r²SCAN+rVV10 gives Sn2CaGeTe4 (space group P2/m, #10) a n(Sn 5s) per atom summed over filled states of 1.9, an occupied Sn 5s band center relative to the valence band maximum of -6.29 eV, a n(Sn 5p) per atom summed over filled states of 1.9, a n(Ge 4s) per atom summed over filled states of 1.9, an occupied Ge 4s band center relative to the valence band maximum of -7.73 eV and a n(Ge 4p) per atom summed over filled states of 2.1.
r²SCAN+U gives ordered Sr1.25Ca0.75MnFeO6 (space group Cm, #8) a n(Mn 3d) per atom summed over filled states of 4.8, a normalized first moment of the occupied Mn 3d projected density of states about EF of -4.10 eV, a n(Fe 3d) per atom summed over filled states of 5.6, a normalized first moment of the occupied Fe 3d projected density of states about EF of -5.87 eV, a n(O 2p) per atom summed over filled states of 5.1 and a normalized first moment of the occupied O 2p projected density of states about EF of -2.50 eV.
DFT (r2SCAN) gives PtPd2Mg3La3 (space group P-62m, #189) a n(Pt 5d) per atom summed over filled states of 9.3 and a normalized first moment of the occupied Pt 5d projected density of states about EF of -3.39 eV.
r²SCAN+rVV10 predicts that W3MoTe6Se2 (space group P-6m2) has a n(W 5d) per atom summed over filled states of 5.1, an occupied W 5d band center relative to the valence band maximum of -2.75 eV, a n(Mo 4d) per atom summed over filled states of 5.5, an occupied Mo 4d band center relative to the valence band maximum of -2.37 eV, a n(Te 5s) per atom summed over filled states of 1.8 and an occupied Te 5s band center relative to the valence band maximum of -11.40 eV.
DFT (r2SCAN) predicts that Pt9Tb2Ge3 (space group C2/c, #15) has a n(Tb 5d) per atom summed over filled states of 2.1, a normalized first moment of the occupied Tb 5d projected density of states about EF of -3.62 eV, a n(Pt 5d) per atom summed over filled states of 9.0, a normalized first moment of the occupied Pt 5d projected density of states about EF of -3.65 eV, a n(Ge 4s) per atom summed over filled states of 1.4 and a normalized first moment of the occupied Ge 4s projected density of states about EF of -10.01 eV.
r²SCAN+rVV10 predicts that FrInBi2 (space group C2/c) has a n(In 5s) per atom summed over filled states of 1.2, a normalized first moment of the occupied In 5s projected density of states about EF of -5.44 eV, a n(In 5p) per atom summed over filled states of 1.9, a n(Bi 6s) per atom summed over filled states of 1.8, a normalized first moment of the occupied Bi 6s projected density of states about EF of -10.80 eV and a n(Bi 6p) per atom summed over filled states of 3.5.
DFT (r2SCAN) predicts that Ba2PdSn6 (space group P-3m1) has a n(Sn 5p) per atom summed over filled states of 2.8 and a normalized first moment of the occupied Sn 5p projected density of states about EF of -2.70 eV.
r²SCAN+rVV10 gives Rb2SrInSb2 (space group Ibam) a n(Rb 4p) per atom summed over filled states of 6.0, a normalized first moment of the occupied Rb 4p projected density of states about EF of -13.00 eV, a n(In 5s) per atom summed over filled states of 1.5, a normalized first moment of the occupied In 5s projected density of states about EF of -4.97 eV, a n(In 5p) per atom summed over filled states of 1.8 and a n(Sb 5s) per atom summed over filled states of 1.7.
r²SCAN+rVV10 predicts that Ba2AsSe4 (space group P2_1/m, #11) has a n(Ba 5p) per atom summed over filled states of 6.0, a normalized first moment of the occupied Ba 5p projected density of states about EF of -13.25 eV, a n(As 4s) per atom summed over filled states of 1.7, a normalized first moment of the occupied As 4s projected density of states about EF of -11.88 eV, a n(As 4p) per atom summed over filled states of 2.9 and a n(Se 4p) per atom summed over filled states of 4.9.
r²SCAN+U gives calcite-type iron(III) borate (space group R-3c, #167) a n(Fe 3d) per atom summed over filled states of 5.6, an occupied Fe 3d band center relative to the valence band maximum of -5.83 eV, a n(B 2p) per atom summed over filled states of 1.0, an occupied B 2p band center relative to the valence band maximum of -4.89 eV, a n(O 2p) per atom summed over filled states of 5.0 and an occupied O 2p band center relative to the valence band maximum of -3.23 eV.
DFT (r2SCAN) gives YRh6Ge3Si (space group P-6m2) a n(Y 4d) per atom summed over filled states of 2.0, a normalized first moment of the occupied Y 4d projected density of states about EF of -2.95 eV, a n(Rh 4d) per atom summed over filled states of 8.4, a normalized first moment of the occupied Rh 4d projected density of states about EF of -2.81 eV, a n(Ge 4s) per atom summed over filled states of 1.3 and a normalized first moment of the occupied Ge 4s projected density of states about EF of -9.45 eV.
r²SCAN+U gives Mn3NiZn2O8 (space group C2/m, #12) a n(Zn 3d) per atom summed over filled states of 9.9, an occupied Zn 3d band center relative to the valence band maximum of -6.01 eV, a n(Ni 3d) per atom summed over filled states of 8.2, an occupied Ni 3d band center relative to the valence band maximum of -3.67 eV, a n(Mn 3d) per atom summed over filled states of 4.9 and an occupied Mn 3d band center relative to the valence band maximum of -4.72 eV.